First-principles data

Within r2SCAN+rVV10, alpha-Ti(HPO4)2·H2O is found to have a compression modulus of 32 GPa.